Calculated properties

SrCaSn (space group Pnma) was studied in DFT-r2SCAN, where its average electronic dielectric constant equals 13.09.